Simulation summary

| Compound | Symmetry | Method | Calculated excess of the least direct gap over the band gap by DD-RSH-CAM [eV] |
|---|---|---|---|
| tetragonal BeSiAs2 | P-4m2, no. 115 | DD-RSH-CAM with spin-orbit coupling | 0.33 |
| triclinic NH4Na2Tl3Be2InAlF14 | P1, no. 1 | DD-RSH-CAM with spin-orbit coupling | 0.06 |
| trigonal tungsten sulfide WS2 | P31m, no. 157 | DD-RSH-CAM with spin-orbit coupling | 0.03 |
| tetragonal ZnSiP2 | P-4m2, no. 115 | DD-RSH-CAM with spin-orbit coupling | 0.00 |
| β-Y2Si2O7 | C2/m, no. 12 | DD-RSH-CAM with spin-orbit coupling | 0.00 |
| monoclinic rubidium strontium hafnium oxide Rb2SrHfO4 | P2/c, no. 13 | DD-RSH-CAM with spin-orbit coupling | 0.10 |
| tetragonal cesium thallium fluoride CsTl3F4 | P4/nmm, no. 129 | DD-RSH-CAM with spin-orbit coupling | 0.08 |